Within r2SCAN, harmonic, at constant volume, RaIn2Po4 [I422] is found to have a harmonic heat capacity at 298 K by r2SCAN of 172.2 J/(mol K).
Within r2SCAN, harmonic, at constant volume, orthorhombic VNiB₃ [Cmcm, orthorhombic] (element: Ni) is found to have a harmonic heat capacity at 298 K by r2SCAN of 81.0 J/(mol K).
BaRh2Sb2 [I4/mmm] (element: Sb) was studied in r2SCAN+rVV10, harmonic, at constant volume, where its harmonic heat capacity at 298 K by r2SCAN equals 120.0 J/(mol K).
tetragonal Ca₄SbAsO [I4mm, tetragonal] was studied in r2SCAN+rVV10, harmonic, at constant volume, where its harmonic heat capacity at 298 K by r2SCAN equals 161.0 J/(mol K).
Within r2SCAN+rVV10, harmonic, at constant volume, BaMg2Sb2 [P-3m1] (element: Sb) is found to have a harmonic heat capacity at 298 K by r2SCAN of 119.0 J/(mol K).
Within r2SCAN+rVV10, harmonic, at constant volume, tetragonal Cs₂Tl₃I₅Br₂ [P4/mmm, tetragonal] is found to have a harmonic heat capacity at 298 K by r2SCAN of 296 J/(mol K).
Within r2SCAN+rVV10, harmonic, at constant volume, hexagonal Li₂NbSe₂Br [P6₃/mmc, hexagonal] is found to have a harmonic heat capacity at 298 K by r2SCAN of 137.4 J/(mol K).
Within r2SCAN, harmonic, at constant volume, hexagonal NaBO₂ [P6₃/m, hexagonal] (element: Na) is found to have a harmonic heat capacity at 298 K by r2SCAN of 63.6 J/(mol K). In experiments on NaBO2 (R-3c), the heat capacity is 65.9 J/(mol K) (298.15 K).
tetragonal PdAg₁₅H₂ [I4/mmm, tetragonal] (element: H) was studied in r2SCAN, harmonic, at constant volume, where its harmonic heat capacity at 298 K by r2SCAN equals 416 J/(mol K).
MgPd2Ag [P4/mmm] was studied in r2SCAN, harmonic, at constant volume, where its harmonic heat capacity at 298 K by r2SCAN equals 94.4 J/(mol K).
Within r2SCAN, harmonic, at constant volume, cubic NaBaSi₂O₆ [Fm3̄m, cubic] is found to have a harmonic heat capacity at 298 K by r2SCAN of 194 J/(mol K).
hexagonal LiZnSb was studied in r2SCAN, harmonic, at constant volume, where its harmonic heat capacity at 298 K by r2SCAN equals 71.1 J/(mol K).
Within r2SCAN+rVV10, harmonic, at constant volume, tetragonal Re₃SnAs₆ [I4/mmm, tetragonal] (element: Sn) is found to have a harmonic heat capacity at 298 K by r2SCAN of 232 J/(mol K).
orthorhombic Li₂PtH₂ [Immm, orthorhombic] was studied in r2SCAN, harmonic, at constant volume, where its harmonic heat capacity at 298 K by r2SCAN equals 81.5 J/(mol K).
Tl4(OH)Cl3 [P1] was studied in r2SCAN, harmonic, at constant volume, where its harmonic heat capacity at 298 K by r2SCAN equals 204.3 J/(mol K).
Within r2SCAN, harmonic, at constant volume, Ca2ScNbO6 [R3] is found to have a harmonic heat capacity at 298 K by r2SCAN of 196 J/(mol K).
rhombohedral NaScTe₂ [R3̄m, rhombohedral] was studied in r2SCAN+rVV10, harmonic, at constant volume, where its harmonic heat capacity at 298 K by r2SCAN equals 96.4 J/(mol K).
Mg3V2B2O4 [R-3m] was studied in r2SCAN, harmonic, at constant volume, where its harmonic heat capacity at 298 K by r2SCAN equals 194 J/(mol K).
tetragonal Ni₅SiSe₂ [I4/mmm, tetragonal] was studied in r2SCAN+rVV10, harmonic, at constant volume, where its harmonic heat capacity at 298 K by r2SCAN equals 180.8 J/(mol K).
Within r2SCAN, harmonic, at constant volume, tetragonal ScVGeH [I4/mmm, tetragonal] is found to have a harmonic heat capacity at 298 K by r2SCAN of 72.8 J/(mol K).
Within r2SCAN, harmonic, at constant volume, cubic Na₂LiSn [F4̄3m, cubic] is found to have a harmonic heat capacity at 298 K by r2SCAN of 95.2 J/(mol K).
Within r2SCAN+rVV10, harmonic, at constant volume, orthorhombic CsAuTe [Pmma, orthorhombic] (element: Te) is found to have a harmonic heat capacity at 298 K by r2SCAN of 73.8 J/(mol K).
Within r2SCAN+rVV10, harmonic, at constant volume, KNaAl2Se4 [I422] (element: Na) is found to have a harmonic heat capacity at 298 K by r2SCAN of 184.8 J/(mol K).
Cs8Hf4AsF21 [P3m1] was studied in r2SCAN, harmonic, at constant volume, where its harmonic heat capacity at 298 K by r2SCAN equals 762 J/(mol K).
Within r2SCAN+rVV10, harmonic, at constant volume, trigonal TlScSe₂ [P3̄m1, trigonal] (element: Tl) is found to have a harmonic heat capacity at 298 K by r2SCAN of 96.0 J/(mol K).
Within r2SCAN+rVV10, harmonic, at constant volume, monoclinic KI₂O₅F [Pc, monoclinic] is found to have a harmonic heat capacity at 298 K by r2SCAN of 181.8 J/(mol K).
Within r2SCAN+D3, harmonic, at constant volume, Mg(OH)2 [Pmn21] is found to have a harmonic heat capacity at 298 K by r2SCAN of 71.0 J/(mol K). As measured, Mg(OH)2 (P-3m1) has a heat capacity of 77 J/(mol K) (298 K).
Within r2SCAN, harmonic, at constant volume, L21 Pd₂ZrIn is found to have a harmonic heat capacity at 298 K by r2SCAN of 96.8 J/(mol K).
Within r2SCAN+rVV10, harmonic, at constant volume, anti-Ruddlesden-Popper Ca₄Sb₂O is found to have a harmonic heat capacity at 298 K by r2SCAN of 162.4 J/(mol K).
orthorhombic Co₂NiBe₂B [Cmcm, orthorhombic] (element: Ni) was studied in r2SCAN, harmonic, at constant volume, where its harmonic heat capacity at 298 K by r2SCAN equals 114.0 J/(mol K).
Within r2SCAN+rVV10, harmonic, at constant volume, orthorhombic NaAuTe [Pnma, orthorhombic] (element: Na) is found to have a harmonic heat capacity at 298 K by r2SCAN of 73.2 J/(mol K).
hexagonal YNiSi [P6̄m2, hexagonal] was studied in r2SCAN, harmonic, at constant volume, where its harmonic heat capacity at 298 K by r2SCAN equals 69.0 J/(mol K).